{"compound": "NaCaP", "space_group": "Pnma", "method": "r2SCAN+rVV10", "cell volume V [Å³]": 270.6, "number of atoms in the cell": 12, "volume per atom [Å³]": 22.55}
{"compound": "Hf6ZnIn2", "space_group": "P-62m", "method": "r2SCAN", "cell volume V (9 atoms) [Å³]": 191.2}
{"compound": "HfZr3CN2", "space_group": "Imm2", "method": "r2SCAN", "cell volume V [Å³]": 196.7, "number of atoms in the cell": 14, "volume per atom [Å³]": 14.05}
{"compound": "Rb6ZnS4", "space_group": "P63mc", "method": "r2SCAN+rVV10", "cell volume V [Å³]": 698.3, "number of atoms in the cell": 22}
{"compound": "ordered Mg0.5Hg0.5Te", "space_group": "Cm", "method": "SevenNet-0 (machine-learned potential)", "cell volume V [Å³]": 571.8, "number of atoms in the cell": 16}
{"compound": "Th5OsPt4", "space_group": "I4/m", "method": "r2SCAN+rVV10", "cell volume V [Å³]": 506.2, "number of formula units Z": 2, "volume per atom [Å³]": 25.31}
{"compound": "La6AuAl2", "space_group": "P-62m", "method": "r2SCAN", "cell volume V (Z = 1) [Å³]": 278.3, "volume per atom [Å³]": 30.92}
{"compound": "Sc2Mn3Zn3Cd", "space_group": "Cm", "method": "r2SCAN", "cell volume V [Å³]": 269.4, "number of atoms in the cell": 18, "volume per atom [Å³]": 14.96}
{"compound": "Li3Sb", "space_group": "Immm", "method": "r2SCAN+SOC", "cell volume V (8 atoms) [Å³]": 140.1}
{"compound": "K2ZrPoO6", "space_group": "Fm-3m", "method": "PET-MAD-S 1.6 (machine-learned potential)", "cell volume V [Å³]": 562.6, "number of formula units Z": 4}
{"compound": "HfNbAlC", "space_group": "P-6m2", "method": "SevenNet-l3i5 (machine-learned potential)", "cell volume V (Z = 4) [Å³]": 253.3}
{"compound": "ordered Mg0.25Zn0.75Te", "space_group": "Pmm2", "method": "PBEsol", "cell volume V [Å³]": 233.7, "number of atoms in the cell": 8, "volume per atom [Å³]": 29.21}
{"compound": "AlMg2SbO6", "space_group": "R3", "method": "SevenNet-l3i5+D3(BJ) (machine-learned potential)", "cell volume V (hexagonal axes, 30 atoms) [Å³]": 303.4}
{"compound": "SrLu2HfO6", "space_group": "R-3", "method": "HSE06", "cell volume V (hexagonal axes) [Å³]": 448.6, "number of formula units Z": 3}
{"compound": "ordered In0.5Ga0.5S", "space_group": "R3m", "method": "PET-OMAD-S+D3(BJ) (machine-learned potential)", "cell volume V (hexagonal axes, 12 atoms) [Å³]": 265.9}
{"compound": "Y4As2Te3", "space_group": "P-43m", "method": "PBE", "cell volume V (Z = 1) [Å³]": 343.7, "volume per atom [Å³]": 38.19}
{"compound": "PtCuAl", "space_group": "Pnma", "method": "r2SCAN", "cell volume V (Z = 4) [Å³]": 162.2, "volume per atom [Å³]": 13.52}
{"compound": "ordered Mg0.2Cd0.8S0.8Se0.2", "space_group": "Imm2", "method": "PET-MAD-S 1.6 (machine-learned potential)", "cell volume V (20 atoms) [Å³]": 508.8, "volume per atom [Å³]": 25.44}
{"compound": "TaMo3Au2", "space_group": "P21/m", "method": "r2SCAN", "cell volume V (12 atoms) [Å³]": 198.8}
{"compound": "CuPt3O4", "space_group": "Pm-3n", "method": "r2SCAN", "cell volume V [Å³]": 184.6, "number of formula units Z": 2}
{"compound": "YWSbO6", "space_group": "P2/c", "method": "r2SCAN", "cell volume V (36 atoms) [Å³]": 501.8}
{"compound": "TiRuAs", "space_group": "P-62m", "method": "HSE06", "cell volume V (9 atoms) [Å³]": 131.9, "volume per atom [Å³]": 14.65}
{"compound": "Ta3W2Ru", "space_group": "P4/mmm", "method": "PET-OMat-S (machine-learned potential)", "cell volume V (Z = 1) [Å³]": 100.3}
{"compound": "SrPd6Sn4", "space_group": "P-6m2", "method": "r2SCAN", "cell volume V [Å³]": 215.9, "number of atoms in the cell": 11, "volume per atom [Å³]": 19.63}
{"compound": "VCr", "space_group": "Cmmm", "method": "PET-MAD-S 1.6 (machine-learned potential)", "cell volume V [Å³]": 49.02, "number of formula units Z": 2, "volume per atom [Å³]": 12.25}
{"compound": "TiVWSi6", "space_group": "Fmm2", "method": "PBEsol", "cell volume V [Å³]": 477.1, "number of atoms in the cell": 36, "volume per atom [Å³]": 13.25}
{"compound": "CaYCo2Ge2", "space_group": "P-3m1", "method": "HSE06", "cell volume V [Å³]": 111.7, "number of atoms in the cell": 6, "volume per atom [Å³]": 18.62}
{"compound": "rock-salt ScSb", "space_group": "Fm-3m", "method": "BEEF-vdW", "cell volume V [Å³]": 207.1, "number of atoms in the cell": 8}
{"compound": "Ti3Ni5", "space_group": "Cmmm", "method": "PBEsol", "cell volume V (16 atoms) [Å³]": 196.5}
{"compound": "half-Heusler TiNiSn", "space_group": "F-43m", "method": "HSE06", "cell volume V (Z = 4) [Å³]": 203.6}
{"compound": "NaNiVO4", "space_group": "Cmcm", "method": "PBE+U", "cell volume V [Å³]": 339.9, "number of atoms in the cell": 28, "volume per atom [Å³]": 12.14}
{"compound": "Mg2NiH4", "space_group": "P41212", "method": "r2SCAN", "cell volume V (Z = 4) [Å³]": 291.5}